First-principles data

SrAg2GaF8 [#10] / r2SCAN + SOC / magnetic anisotropy energy (MAE): 0.076 meV per magnetic atom / spin magnetization μ₀M: 0.07 T
ScNb4Mn5 [#123] / r2SCAN + SOC / magnetic anisotropy energy (MAE): -0.26 meV per magnetic atom / spin magnetization μ₀M: 0.39 T
HfCo2Pd [#123] / r2SCAN + SOC / magnetic anisotropy energy (MAE): 0.82 meV per magnetic atom / magnetic hardness parameter: 6.42 / theoretical (BH)_max: 29 kJ/m³ / spin magnetization μ₀M: 0.38 T
MnPdCu2 [P4/mmm] / r2SCAN + SOC / magnetic anisotropy energy (MAE): 0.054 meV per magnetic atom / anisotropy field: 0.40 T / magnetic hardness parameter: 0.44 / theoretical (BH)_max: 202 kJ/m³ / spin magnetization μ₀M: 1.04 T
MnZrTe4 [#10] / r2SCAN + SOC / magnetic anisotropy energy (MAE): 0.36 meV per magnetic atom / magnetic hardness parameter: 3.01 / theoretical (BH)_max: 9 kJ/m³ / spin magnetization μ₀M: 0.22 T